DFT results

[r2SCAN+U+rVV10] CoPd2O6 (P-31m, No. 162): shear modulus = 50.8 GPa, Young's modulus = 126 GPa, Poisson coefficient = 0.24, density = 6.30 g/cc, bulk modulus −V(∂P/∂V) = 46.1 GPa, universal anisotropy index A^U = 9.3
[r2SCAN+rVV10] Ag2BeSnSe4 (I-4, No. 82): Pugh's ductility index (B/G) = 3.75, longitudinal acoustic velocity = 3.75 km s⁻¹, S-wave velocity V_S = 1.66 km s⁻¹, average sound velocity = 1.88 km s⁻¹, Debye temperature = 194 K, minimum lattice thermal conductivity = 0.47 W/mK
[r2SCAN+rVV10 shifted to the HSE06 gap] GaIrSe3 (P21/m, No. 11): RI (long-wavelength limit) = 3.16, high-frequency relative permittivity = 9.98, real refractive index (589 nm) = 3.74, long-wavelength Δn = 0.404, birefringence Δn at 589 nm = 0.577, direct absorption edge (α = 1 μm⁻¹) = 1.80 eV
[r2SCAN] La3GaO6 (Cmc21): hole polaron level above the VBM = 1.92 eV, self-trapping energy of the hole polaron = 0.64 eV
[r2SCAN] Ti3AlN (Cmcm, No. 63): ε_1 at 633 nm = 2.4, imaginary part of the relative permittivity at 633 nm = 20
[r2SCAN+rVV10] RbCoNpS3 (P21/m): conduction-band effective mass along the [101] axis = 1.1 m_0, b-axis electron effective mass = 17 m_0, conduction-band effective mass along the [10−1] axis = 36 m_0
[r2SCAN+rVV10 shifted to the HSE06 gap] C4H14Li2O12P4 (C2/c, No. 15): direct absorption edge (α = 1 μm⁻¹) = 7.88 eV, calculated absorption onset relative to the band gap = 0.35 eV, direct absorption edge (α = 10 μm⁻¹) = 8.79 eV, α_dir(589 nm) = 0.00 per μm, limiting efficiency of a 0.5-micrometre-thick solar cell based on the direct absorption spectrum = 0.0 %
[r2SCAN] Sr2Pt3Ga4Al (P-4m2): partial DOS of Sr 4d states at E_F per eV and Sr atom = 0.44, partial DOS of Pt 5d states at E_F per eV and Pt atom = 0.29, partial DOS of Ga 4s states at E_F per eV and Ga atom = 0.048, partial DOS of Ga 4p states at E_F per eV and Ga atom = 0.49, partial DOS of Al 3p states at E_F per eV and Al atom = 0.26
[HSE06+SOC] Ba2InSbSe5 (Cmc21): σ/τ (undoped, 900 K) = 0.00086 ×10¹⁸ per Ω m s
[r2SCAN+SOC] Ba2LaZn2TaO8 (P4/mmm) (remark: The undoped crystal's own electrons and holes change the coefficient by 10 μV/K or more up to 10¹⁸ per cm³ at 300 K, up to 10¹⁹ at 600 K and up to 10²⁰ at 900 K, and the second set's often at heavier doping and lower temperature too. Those values, of which some even have their sign reversed, hang on the gap, and on giving electrons and holes the same relaxation time. r2SCAN usually makes a gap too narrow. HSE06 gives these bands a gap of 1.27 eV): intrinsic a-axis thermopower at 300 K = -136 μV/K, intrinsic a-axis thermopower at 600 K = -67 μV/K, intrinsic a-axis thermopower at 900 K = -42 μV/K
[r2SCAN+rVV10] thallium gallium telluride (I4/mcm, No. 140): density = 7.14 g/cc, energy above the convex hull of competing phases = -75 meV/atom, cohesive energy E_c = 3.02 eV/atom
[r2SCAN] Na2OsCdH6 (P-3m1, No. 164): ab-plane effective electron mass = 0.76 m_0, m_e* along c = 0.70 m_0
[r2SCAN] magnesium tungstate (P2/c, No. 13): avg. on-site spring constant k of Mg = 160 N/m, avg. on-site spring constant k of W = 759 N/m, avg. on-site spring constant k of O = 272 N/m
[r2SCAN] Ba2AlF7 (C2/c, No. 15): electron effective mass at 10° from the normal to the ab plane = 0.50 m_0, b-axis electron effective mass = 0.52 m_0, effective mass of electrons at an angle of 10° to the crystallographic a axis = 0.61 m_0
[Boltzmann equation in PET-MAD, on a structure that the potential relaxed and DFT didn't] magnesium metasilicate (R-3, No. 148), temperature: 300: coherence (tunnelling) conductivity normalised to total κ_L at 300 K (BTE, MLIP force constants) = 2.41 %, relative weight of the four-phonon channel in the scattering of phonons that carry heat, from MLIP-based Boltzmann transport at 300 K = 2.9 %, MFP below which phonons contribute 50% of κ_lat at 300 K (ML potential, BTE) = 38.3 nm, BTE-calculated a-axis lattice thermal conductivity κ_L at T = 300 K using a machine learning potential (MLP) = 25.55 W/mK, b-axis lattice thermal conductivity at 300 K (machine-learned interatomic potential, phonon BTE) = 25.55 W/mK, phonon thermal conductivity along the c axis at 300 K from the BTE with an ML potential = 18.75 W/mK; vs measured: MgSiO3 (enstatite, Pbca): thermal conductivity = 4.34 W/(m K) (293 K)
[r2SCAN] RbNa2BeF6 (C2/c, No. 15): heat of formation = -2.83 eV/atom